Calculated properties

According to r2SCAN, ZnMoO₄ [No. 14] (remark: doubtful: the cell may not be fully relaxed) has a cell volume of 627.0 Å³ and a number of formula units Z of 4. According to HSE06, YLu₃B₄ [No. 8] has a unit cell volume of 276.4 Å³ and a number of formula units Z of 2. At the r2SCAN level, CdY₂ScN [No. 123] shows a unit cell volume of 104.3 Å³ and a number of formula units Z of 1. According to SevenNet-l3i5 (machine-learned potential), SrIrO₆I [No. 149] has a unit cell volume of 136.7 Å³ and a number of atoms in the cell of 9. According to revTPSS, Ti₂WSi₂ [No. 127] has a unit-cell volume (10 atoms) of 144.0 Å³. At the PBEsol level, Fe₂Al [No. 140] shows a unit cell volume (12 atoms) of 148.1 Å³. According to r²SCAN+rVV10, LiGaO₂ [No. 115] has a unit cell volume (4 atoms) of 41.84 Å³. At the PBE level, Cu shows a cell volume V of 47.95 Å³ and a number of atoms in the cell of 4. At the PBEsol level, TlBiI₄ [No. 65] shows a unit-cell volume (Z = 2) of 552.4 Å³. At the HSE06 level, V₂Rh₃ [No. 71] shows a cell volume V of 133.4 Å³, a number of formula units Z of 2 and a volume per atom of 13.34 Å³. At the PET-MAD-S 1.6 (machine-learned potential) level, tetragonal LaC₂ [No. 139] shows a unit-cell volume (6 atoms) of 103.3 Å³. At the PET-MAD-S 1.6 (machine-learned potential) level, InB₂AlP₄ [No. 38] shows a volume of the conventional unit cell of 536.7 Å³ and a number of formula units Z of 4. At the r²SCAN+U+rVV10 level, RbMnFeCl6 [Pmmm] shows a unit cell volume of 234.2 Å³ and a number of formula units Z of 1. According to MACE-MPA-0 (machine-learned potential), MgAl₂HfO₆ [No. 121] has a unit cell volume of 193.1 Å³ and a number of formula units Z of 2. According to PBEsol, SnVAsO₆ [No. 149] (remark: not the ground state) has a volume of the unit cell (Z = 1) of 95.32 Å³. At the SevenNet-l3i5 (machine-learned potential) level, Ba₂GeO₄ [No. 40] shows a unit-cell volume (Z = 4) of 523.6 Å³. According to r2SCAN, Zn₂SnSiSb₄ [No. 82] has a unit-cell volume of 472.4 Å³, a number of atoms in the cell of 16 and a volume per atom of 29.52 Å³. According to PBEsol, SrLi₂Te₂ [No. 139] has a unit cell volume (Z = 2) of 259.0 Å³. According to rSCAN, In₃GaAlP₂As₃ [No. 8] has a unit-cell volume of 498.6 Å³, a number of formula units Z of 2 and a volume per atom of 24.93 Å³. At the PET-MAD-S 1.6 (machine-learned potential) level, GaAlAsSb [No. 160] shows a unit cell volume (hexagonal axes) of 310.1 Å³, a number of formula units Z of 3 and a volume per atom of 25.84 Å³. According to r2SCAN, Ti₃VSi₄ [No. 6] has a unit-cell volume of 114.2 Å³ and a number of atoms in the cell of 8. According to SCAN+rVV10, SrMgYTaO₆ [No. 216] has a volume of the unit cell (Z = 4) of 483.5 Å³ and a volume per atom of 12.09 Å³. At the PBEsol level, Al₂B₃N₄Sb [No. 8] shows a cell volume V (20 atoms) of 203.2 Å³ and a volume per atom of 10.16 Å³. According to LDA, rock-salt SnP [Fm-3m] has a unit cell volume of 164.5 Å³ and a number of formula units Z of 4.